Computed values

| Formula | Symmetry | Case | Functional | Result |
|---|---|---|---|---|
| Li2YInSeS3 | Pm | - | PET-OMat-S+D3(BJ) (machine-learned potential) | shear modulus (Hill average) 32.34 GPa; Young's modulus (Hill average) 80.59 GPa; Poisson's ratio (Hill average) 0.246; longitudinal speed of sound in a polycrystal 4.781 km/s; transverse speed of sound in a polycrystal 2.774 km/s; elastic Debye temperature 341.1 K |
| VTiCAs | P-6m2, hexagonal | - | r2SCAN | volume 12.5 Å³/atom |
| Pd3TiSr2Sb4 | P-4m2, tetragonal | - | r2SCAN | elastic constant (C11) 114 GPa; elastic constant (C12) 51.8 GPa; elastic constant (C13) 68.0 GPa; elastic constant (C33) 116 GPa; elastic constant (C44) 27.0 GPa; elastic constant (C66) 30.5 GPa |
| AgCuTiTe3 | C2/m | - | r²SCAN+rVV10 | lattice thermal conductivity along a at 300 K by the Boltzmann equation in r2SCAN 1.28 W/(m K); lattice thermal conductivity along b at 300 K by the Boltzmann equation in r2SCAN 2.16 W/(m K); lattice thermal conductivity along c at 300 K by the Boltzmann equation in r2SCAN 1.71 W/(m K); free path beyond which half of the heat is carried at 300 K by the Boltzmann equation in r2SCAN 52.2 nm; mean lattice thermal conductivity with one isotope of each element at 300 K by the Boltzmann equation in r2SCAN 1.74 W/(m K); share of the heat-carrying phonons' scattering that is by four-phonon collisions at 300 K by the Boltzmann equation in r2SCAN 9.0 % |
| Mg5Cu | - | (10-10) film, about 9 Å thick ({11-20} on the underlying hexagonal axes) | HSE06 | density of states within about 0.2 eV of the Fermi level 0.365 states/eV per atom |
| SnTi2O4 | Pmma, orthorhombic | - | r²SCAN+U+rVV10 | energy of formation -2.79 eV/atom |
| ordered Hf0.5Zr0.5O2 | P-1, triclinic | temperature: 600 K | r2SCAN | lattice thermal conductivity 5.0 W/(m K); isotopically pure lattice thermal conductivity 5.0 W/(m K); lattice thermal conductivity in 100 nm grains 4.1 W/(m K); lattice thermal diffusivity 1.5 mm²/s; isochoric heat capacity 3.28 MJ/(m³ K); heat capacity weighted anharmonic linewidth percent of frequency 3.4 |
| Al3Ir2NiZr3 | P-62m, hexagonal | - | r2SCAN | interband ε2 (0.5 eV) 48; interband ε2 (0.75 eV) 25; interband ε2 (1 eV) 26; interband ε2 (1.25 eV) 30; interband ε2 (1.5 eV) 38; interband ε2 (2 eV) 23 |